Simulation summary

| Compound | Theory | Unit cell volume (Z = 4) [Å³] |
|---|---|---|
| NaCl-type neodymium(III) nitride | PBE | 132.5 |